DFT results

When Hg1 Se2 Zn1 (space group No. 156) is calculated with DFT-PBE, the cell volume V is 108.1 Å³ and the number of formula units Z is 1.